With HSE, we obtain for YBiO₄ (P2/c, #13) (remark: doubtful: this method may have relaxed the cell to another structure than the given one) a volume of the conventional unit cell of 155.8 Å³ and a number of formula units Z of 2.
With LDA, we obtain for CaAg₃ (I4/mmm, #139) a volume of the conventional unit cell of 148.7 Å³, a number of atoms in the cell of 8 and a volume per atom of 18.58 Å³.
With r²SCAN, we obtain for MgHg₅SeTe₅ (P3m1, #156) a volume of the conventional unit cell of 408.6 Å³, a number of formula units Z of 1 and a volume per atom of 34.05 Å³.
Calculations on Be2SSe (P-4m2) with HSE12s yield a volume of the conventional unit cell of 62.04 Å³ and a number of formula units Z of 1.
Calculations on K₂Pt₅Cu₄₃ (P3, #143) with r²SCAN yield a volume of the conventional unit cell (50 atoms) of 702.0 Å³.
With PET-OMat-S (machine-learned potential), we obtain for Sr₂Au₃ZnGa₄ (P-4m2, #115) a volume of the conventional unit cell (Z = 1) of 219.0 Å³.
Calculations on CaY₂O₄ (Fd-3m, #227) with r²SCAN yield a volume of the conventional unit cell (56 atoms) of 884.9 Å³ and a volume per atom of 15.80 Å³.
With MACE-MPA-0 (machine-learned potential), we obtain for TaNb₂WC₄ (Pmm2, #25) a volume of the conventional unit cell of 90.59 Å³ and a number of formula units Z of 1.
With r²SCAN, we obtain for Zr₄PtCu (I422, #97) a volume of the conventional unit cell of 235.7 Å³, a number of formula units Z of 2 and a volume per atom of 19.64 Å³.
Calculations on InGa₂Al₃N₆ (P3m1, #156) with PET-MAD-S 1.6+D3(BJ) (machine-learned potential) yield a volume of the conventional unit cell of 137.4 Å³ and a number of atoms in the cell of 12.
Calculations on VIBr₂ (P-1, #2) with r²SCAN+U+rVV10 yield a volume of the conventional unit cell of 249.5 Å³, a number of formula units Z of 2 and a volume per atom of 31.19 Å³.
Calculations on SrCdSbH (P4/nmm, #129) with r²SCAN yield a volume of the conventional unit cell (8 atoms) of 187.1 Å³.
With GGA-PBEsol, we obtain for LaGeS (P4/nmm, #129) a volume of the conventional unit cell (Z = 2) of 140.1 Å³.
Calculations on La₄Bi₂O₃ (P4₂/nnm, #134) with r²SCAN+rVV10 yield a volume of the conventional unit cell (18 atoms) of 448.2 Å³ and a volume per atom of 24.90 Å³.
With GGA-PBEsol, we obtain for ZrCuAl (Imma, #74) a volume of the conventional unit cell (Z = 4) of 190.4 Å³.
Calculations on Pd2Au (C2/c) with GGA-PBEsol yield a volume of the conventional unit cell (12 atoms) of 184.8 Å³.
With SevenNet-0 (machine-learned potential), we obtain for NaAg₄P₂ (R-3m, #166) a volume of the conventional unit cell (hexagonal axes) of 406.6 Å³ and a number of atoms in the cell of 21.
With r²SCAN, we obtain for CoNi3Ga4Ge4 (I-42m) a volume of the conventional unit cell of 344.4 Å³ and a number of formula units Z of 2.
Calculations on omega-Zr (P6/mmm) with GGA-PBE yield a volume of the conventional unit cell (3 atoms) of 69.33 Å³ and a volume per atom of 23.11 Å³.
Calculations on SnZnSSe (P6₃mc, #186) with vdW-DF-C09 yield a volume of the conventional unit cell (Z = 2) of 219.9 Å³.
Calculations on defect chalcopyrite HgGa₂S₄ with LAK yield a volume of the conventional unit cell (14 atoms) of 333.8 Å³ and a volume per atom of 23.84 Å³.
With HISS, we obtain for L12 TiPd₃ (Pm-3m, #221) a volume of the conventional unit cell (Z = 1) of 58.36 Å³.
With r²SCAN, we obtain for Ba8Ge (Fm-3m) a volume of the conventional unit cell of 2292 Å³, a number of formula units Z of 4 and a volume per atom of 63.66 Å³.
Calculations on Li₂Ni₄AsP₃ (Amm2, #38) with PET-OMat-S (machine-learned potential) yield a volume of the conventional unit cell of 272.7 Å³ and a number of atoms in the cell of 20.